Calculated properties

Calculations on a 2D sheet of trigonal Mo1 S1 Te1 (P-3m1, trigonal) (1 layer thick) with PET-MAD-S 1.6+D3(BJ) (machine-learned potential) yield a cleavage energy of 0.43 J/m2.
With the Bethe-Salpeter equation (on r2SCAN's bands), we obtain for monoclinic Ce1 Na2 O3 (C2/m, monoclinic) a binding energy of the lowest singlet exciton by the Bethe-Salpeter equation of 1.466 eV, a height of the first bright exciton above the lowest singlet of 474 meV, a total oscillator strength of the first bright exciton of 0.17 per nm³, a best-polarised oscillator strength of the first bright exciton of 0.5 per nm³ and a height of the lowest singlet exciton above the lowest triplet of 251.4 meV.
With DFT (PBE), we obtain for tetragonal H2 Li1 Rb1 (P4/nmm, tetragonal) a computed least direct gap of 3.64 eV.
With LAK, we obtain for Sn2GeSi (P-4m2) an electron effective mass of 0.12 m_e.
Calculations on hexagonal As1 K1 Zn1 (P6₃/mmc, hexagonal) with r2SCAN+rVV10 yield a formation energy of -0.59 eV/atom.
With DFT (PBE), we obtain for B1 TlCl a bulk modulus of 18 GPa. Measurements on TlCl (Pm-3m) find a bulk modulus of 24 GPa (adiabatic).
With DFT (PBEsol), we obtain for Ir a resistivity at 300 K of 4.3 μΩ cm. As measured, it has a resistivity of 4.9 μΩ cm (fcc).
Calculations on cubic F6 Mo1 Zr1 (Fm-3m, cubic) with DFT (r2SCAN) yield a density of 3.53 g/cm³, an energy above competing phases of 289 meV/atom, a cohesive energy of 5.18 eV/atom and a states at Fermi level of 0.32 per eV per atom.
Calculations on K3NiO2(O2) (P-1) with r2SCAN+U yield a density of 2.92 g/cm³ and a states at Fermi level of 0.341 per eV per atom.
Calculations on a (001)-oriented tetragonal Cd1 Ge1 Hg1 S4 surface (I-4, tetragonal) with HSE06, with the vacuum from r2SCAN+rVV10 yield a surface ionisation energy by HSE06 of 6.47 eV and a surface electron affinity by HSE06 at the most stable face of 4.15 eV.
With DFT (PBE), we obtain for the neutral point defect V_Sb (next to 3 Se and 3 Te) in a sheet of Bi1 Sb3 Se2 Te4 (20-atom simulation cell) (remark: doubtful) a work function of 5.28 eV.
Calculations on hexagonal Ti (P6/mmm, hexagonal) with GFN1-xTB (tight binding) yield a lowest optical phonon at the zone centre (negative if imaginary) of -48.71 cm⁻¹.
With PBEsol, harmonic, we obtain for orthorhombic SrHfO₃ (Pnma, orthorhombic) (element: Sr) a root-mean-square displacement of Sr along one axis at 298 K by PBEsol of 0.086 Å.
Calculations on orthorhombic PbO with DFT (r2SCAN) (remark: without LO-TO splitting) yield a highest zone-center phonon of 458 cm-1.
Calculations on rhombohedral C2 Ca1 Mg1 O6 (R32, rhombohedral) with DFT (r2SCAN) yield a density of 2.81 g/cm³ and a cohesive energy of 5.89 eV/atom. Experiment gives C2 Ca1 Mg1 O6 (dolomite, R-3) a density of 2.85 g/cm³ (298 K).
Calculations on a 2D sheet of S1 Sb2 Se1 Te1 (parallel-stacked bilayer, Te on top of Se) with PET-OMAD-S+D3(BJ) (machine-learned potential) yield a binding energy of the two layers of 0.677 J/m².
With r2SCAN+rVV10, we obtain for Tb2CdO2Cl4 (P-3m1) a formation energy of -2.83 eV/atom.
Calculations on a (100)-oriented cubic La1 Ni4 Sr1 surface (F-43m, cubic) (non-spin-polarized) with r2SCAN+rVV10 yield a surface energy of 1.10 J/m2.
Calculations on rhombohedral O3 Rb2 Sn2 (R-3m, rhombohedral) with DFT (r2SCAN) yield a density of 4.65 g/cm³ and a cohesive energy of 3.93 eV/atom.
Calculations on a (110)-oriented thortveitite-type Y₂Si₂O₇ surface (film 16.1 angstroms in thickness) with DFT (PBEsol) yield a mean distance to the nearest neighbour of 1.746 Å, a distance between the film's outermost nuclei of 15.03 Å and a shortest distance between two atoms of 1.628 Å.
Calculations on orthorhombic Cr1 O6 Ru1 Sr2 (Pmma, orthorhombic) with r2SCAN linear response, Monte Carlo yield a Néel temperature by linear response of 414 K.
Calculations on trigonal Be1 S2 Zn1 (P3m1, trigonal) (ε_biax = +1.5% in the (0001) plane) with PBEsol on HSE06 bands + SOC yield an electron mobility at 300 K (mean over directions) of 69.02 cm²/(V s), an electron mobility at 300 K (in the strained plane, on average) of 74.80 cm²/(V s), an electron mobility at 300 K (normal to the strained plane) of 57.47 cm²/(V s), a hole mobility at 300 K (mean over directions) of 45.59 cm²/(V s), a hole mobility at 300 K (in the strained plane, on average) of 51.14 cm²/(V s) and a hole mobility at 300 K (normal to the strained plane) of 34.48 cm²/(V s).
With r2SCAN+rVV10, we obtain for rhombohedral Fr1 La1 S2 (R3m, rhombohedral) a density of 5.34 g/cm³ and an energy above competing phases of 20 meV/atom.
Calculations on an impurity atom of carbon in the GaN lattice with VASP (PBE) yield a level above the valence edge of 0.4524 eV, a barrier to hole capture of 0.0951 eV and a radiative electron capture coefficient of 1.56 10⁻¹³ cm³/s.